B2 CeMg / SCAN (remark: doubtful) / unit cell volume (Z = 1) 57.42 Å³
PaIn₃ (Pm3̄m) / DFT-r2SCAN / unit cell volume (4 atoms) 100.2 Å³
PbAuI₃ (R3̄) / r2SCAN+rVV10 / unit-cell volume (hexagonal axes, Z = 6) 1133 Å³
Nb₅Pt (Cmmm) / DFT-HSE06 / unit cell volume (Z = 2) 206.5 Å³ / volume per atom 17.20 Å³
TaNb₃Pt₁₂ (Fmm2) / DFT-r2SCAN / volume of the unit cell 1000 Å³ / number of formula units Z 4
Fe₂Co₃Ir₇ (Cmmm) / HSEsol / unit-cell volume (Z = 2) 316.0 Å³
InGaSe₂ (P6̄m2) / PET-OMat-S+D3(BJ) (machine-learned potential) / unit cell volume 214.3 Å³ / number of formula units Z 2
Ba₂Sr₂As₃ (I2₁3) / DFT-r2SCAN / unit cell volume 916.4 Å³ / number of atoms in the cell 28
ZrSe₂ (P2₁/c) / r2SCAN+D3(BJ) / unit cell volume 278.7 Å³ / number of atoms in the cell 12
NaSr₂As (R3̄m) / DFT-HSE06 / unit cell volume (hexagonal axes, Z = 3) 510.2 Å³ / volume per atom 42.52 Å³
Gd₄CuHf₂O₁₂ (P1̄) / DFT-r2SCAN / unit cell volume 248.0 Å³ / number of atoms in the cell 19
Ag₂ZnSiS₂TeSe (Cm) / DFT-HSE06 / cell volume V (Z = 2) 383.4 Å³ / volume per atom 23.96 Å³
BaSrAuSb (F4̄3m) / DFT-HSE06 / cell volume V 531.5 Å³ / number of formula units Z 4
Mg₂CdHg₃S₆ (Cm) / PET-OMAD-S (machine-learned potential) / volume of the conventional unit cell 581.4 Å³ / number of atoms in the cell 24
TiAg₄ (Immm) / DFT (LDA) / unit cell volume 158.3 Å³ / number of atoms in the cell 10
BaLaNb₂O₆ (P4/mmm) / optPBE-vdW / volume of the unit cell 138.4 Å³ / number of formula units Z 1